First-principles data

## MgSiO₃ (Pbcn)
r2SCAN meta-GGA results
density ρ: 3.10 g cm⁻³
energy relative to competing phases: 6 meV/atom
cohesive energy per atom: 6.04 eV per atom
expt.: density = 3.1 g/cm³ (protoenstatite, theoretical (X-ray) density)

## ZnTi4N3 (P63/mmc)
r2SCAN meta-GGA results
density ρ: 5.53 g cm⁻³
energy relative to competing phases: 26 meV/atom
cohesive energy per atom: 5.87 eV per atom
electronic density of states at the Fermi level N(E_F): 0.53 per eV per atom

## Sc₃Se₂S₂ (C2/m)
r2SCAN meta-GGA results
density ρ: 3.97 g cm⁻³
energy relative to competing phases: 2 meV/atom
electronic density of states at the Fermi level N(E_F): 0.29 per eV per atom

## Cd2TiO4 (P4322)
r2SCAN meta-GGA results
density ρ: 6.13 g cm⁻³
energy relative to competing phases: 32 meV/atom
cohesive energy per atom: 4.74 eV per atom

## glassy Al₀.₅Hf₀.₅O₁.₇₅
r²SCAN+rVV10 results
remark: a learned potential made the glass
density ρ: 6.900 g cm⁻³
Young's modulus: 166.585 GPa
mean cation coordination number: 5.546
average nearest-neighbor bond length: 1.978 Å
per-atom formation energy: -3.499 eV per atom

## ordered Sn₁.₂₅Si₀.₇₅C (P3m1)
r2SCAN meta-GGA results
density ρ: 5.609 g cm⁻³
average nearest-neighbour interatomic distance: 2.191 Å
a-axis lattice constant: 3.262 Å
lattice parameter c: 23.32 Å
⟨d⟩ from the C site to its 4 NNs: 1.989 Å

## Ba₃(AsO₄)₂ (R3̄m)
r²SCAN+rVV10 results
density ρ: 5.67 g cm⁻³
energy relative to competing phases: -184 meV/atom
cohesive energy per atom: 5.33 eV per atom
expt.: density = 5.6 g/cm³ (trigonal)

## Nb₁₅Si₄N₂₁ (P6̄m2)
r2SCAN meta-GGA results
density ρ: 6.92 g cm⁻³

## glassy Si₀.₁₆As₀.₂₈Se₀.₅₆
a learned potential results
density ρ: 3.640 g cm⁻³
atomic number density ρ_0: 31.453 atoms/nm³
⟨r⟩: 2.608

## ThHf₈Se₁₈ (R3̄m)
r²SCAN+rVV10 results
density ρ: 7.24 g cm⁻³
energy relative to competing phases: 36 meV/atom
cohesive energy per atom: 5.58 eV per atom

## rock-salt TiN (Fm-3m)
r2SCAN meta-GGA results
density ρ: 5.42 g cm⁻³
energy relative to competing phases: -67 meV/atom
cohesive energy per atom: 6.68 eV per atom
electronic density of states at the Fermi level N(E_F): 0.41 per eV per atom
expt.: density = 5.4 g/cm³ (face-centred cubic, 298 K), cohesive energy = 305 kcal/mol

## VRuNi (P6̄m2)
r2SCAN meta-GGA results
density ρ: 9.398 g cm⁻³
average nearest-neighbour interatomic distance: 2.429 Å
a-axis lattice constant: 4.152 Å
lattice parameter c: 2.494 Å
⟨d⟩ from the Ru site to its 14 NNs: 2.672 Å

## NaLiCd₃O₄ (Cm)
HSE06 hybrid DFT results
density ρ: 5.601 g cm⁻³
average nearest-neighbour interatomic distance: 2.106 Å
a-axis lattice constant: 11.60 Å
length of lattice vector b: 3.464 Å
lattice parameter c: 8.409 Å
conventional unit-cell parameter β: 130.8 deg

## RbAuTe₂ (P4/mbm)
r²SCAN+rVV10 results
density ρ: 6.43 g cm⁻³
energy relative to competing phases: -21 meV/atom
cohesive energy per atom: 3.01 eV per atom

## RhAl₂ (Fd3̄m)
r2SCAN meta-GGA results
density ρ: 5.84 g cm⁻³
energy relative to competing phases: 33 meV/atom
cohesive energy per atom: 5.05 eV per atom
electronic density of states at the Fermi level N(E_F): 0.37 per eV per atom

## Hf₆Rh₇Ga₁₆ (Fm3̄m)
r2SCAN meta-GGA results
density ρ: 10.5 g cm⁻³

## FeSO3·3H2O (P21/c)
r²SCAN+U+rVV10 results
density ρ: 2.52 g cm⁻³
expt.: density = 2.55 g/cm³

## SbSeBr (P2₁/m)
r²SCAN+D4 results
density ρ: 4.99 g cm⁻³
energy relative to competing phases: 32 meV/atom
expt.: SbSeBr (Pnma): density = 5.57 g/cm³ (298 K, X-ray)

## Ta₂InC (R3̄m)
r2SCAN meta-GGA results
density ρ: 12.68 g cm⁻³
cohesive energy per atom: 6.97 eV per atom
electronic density of states at the Fermi level N(E_F): 0.35 per eV per atom

## MnCu4Ga (P-3m1)
r2SCAN meta-GGA results
density ρ: 8.29 g cm⁻³
energy relative to competing phases: 167 meV/atom
cohesive energy per atom: 3.56 eV per atom
electronic density of states at the Fermi level N(E_F): 0.33 per eV per atom

## Ca2GaSnN3 (P21/c)
r2SCAN meta-GGA results
density ρ: 4.98 g cm⁻³
energy relative to competing phases: 106 meV/atom
cohesive energy per atom: 4.19 eV per atom

## Y2IrNi3 (R-3m)
r2SCAN meta-GGA results
density ρ: 9.591 g cm⁻³
average nearest-neighbour interatomic distance: 2.682 Å
a-axis lattice constant: 5.044 Å
lattice parameter c: 12.87 Å
⟨d⟩ from the Y site to its 16 NNs: 3.032 Å

## Ag₄SnSb (P4/mmm)
r2SCAN meta-GGA results
remark: elastically unstable
density ρ: 9.13 g cm⁻³

## La₂Ni₃AlSn₄ (P4̄m2)
r2SCAN meta-GGA results
density ρ: 7.54 g cm⁻³